According to r²SCAN, tetragonal NbV₂Ga (P4₂/mmc) has a total spin moment of 0.00 μB/formula unit.
At the PBE level, monoclinic BaSrSbVO₆ (Pm) (remark: another spin order may be lower) shows a total spin moment of 0.74 μB/formula unit.
According to r²SCAN, SbO(PO4) (C2/c) has a total spin moment of 0.00 μB/formula unit.
According to AM05, D019 Fe3Ga (P63/mmc) has a total spin moment of 6.48 μB/formula unit.
At the LDA level, TiP (P-6m2) shows a total spin moment of 0.50 μB/formula unit.
According to PBE, tetragonal Nb₅CrRu₁₀B₄ (P4/m) (remark: other calculations of this phase find no net moment) has a total spin moment of 1.30 μB/formula unit.
At the r2SCAN+U level, VWO4 (Pc) shows a total spin moment of 3.0 μB/formula unit.
At the r²SCAN level, hexagonal Gd₃WO₆(BO₃) (P6₃) (remark: the magnetic order is undecided) shows a total spin moment of 7.0 μB/formula unit.
According to r2SCAN+U, Ti3VO8 (C222) has a total spin moment of 1.00 μB/formula unit.
According to r²SCAN, monoclinic Ti₆Co₃Ni (P2₁/m) has a total spin moment of 0.00 μB/formula unit.
According to r²SCAN, ZrW (Fd-3m) has a total spin moment of 0.00 μB/formula unit.
At the r²SCAN level, monoclinic TcGe₂ (C2/m) shows a total spin moment of 0.00 μB/formula unit.
At the r²SCAN level, orthorhombic LiRhPb₂ (Cmcm) shows a total spin moment of 0.00 μB/formula unit.
At the r²SCAN level, Pb(AsF6)F3 (C2/c) shows a total spin moment of 0.00 μB/formula unit.
At the r²SCAN level, Ti4C3Bi (P63/mmc) shows a total spin moment of 0.00 μB/formula unit.
According to LDA, Ca4Mn4P4CN3 (I4mm) (remark: another spin order may be lower) has a total spin moment of 3.87 μB/formula unit.